First-principles data

orthorhombic GePd by HSE12s → cell volume V (Z = 4) 127.4 Å³
tetragonal Hf2Na2O5 (P4/mmm) by SevenNet-l3i5 (machine-learned potential) → cell volume V (9 atoms) 129.0 Å³
cubic AsCl6K2Na (Fm-3m) by r2SCAN+D3(BJ) → cell volume V 1065 Å³, number of atoms in the cell 40, volume per atom 26.62 Å³
rhombohedral B2Re (R-3m) by r²SCAN → cell volume V (hexagonal axes, 18 atoms) 159.7 Å³, volume per atom 8.875 Å³
cubic Cu6InSn (Fm-3m) by MS2 → cell volume V 431.5 Å³, number of atoms in the cell 32, volume per atom 13.49 Å³
YPdZn4 (R3m) by SevenNet-l3i5 (machine-learned potential) → cell volume V (hexagonal axes, 18 atoms) 310.1 Å³
tetragonal MnRuSn4 (I422) by GGA-PBEsol → cell volume V (12 atoms) 233.5 Å³
monoclinic Ir3Na3S5Se (Cm) by r2SCAN+SOC → cell volume V (24 atoms) 437.7 Å³, volume per atom 18.24 Å³
trigonal HgSeTeZn (P3m1) by r²SCAN → cell volume V 347.8 Å³, number of formula units Z 3, volume per atom 28.98 Å³
trigonal CdMg3Se6Zn2 (P3m1) by LDA → cell volume V 292.0 Å³, number of formula units Z 1
Cd4HgSeTe4 (I-4) by r²SCAN → cell volume V 678.3 Å³, number of formula units Z 2
TiCoAl5 (P4/mmm) by r²SCAN → cell volume V 105.4 Å³, number of atoms in the cell 7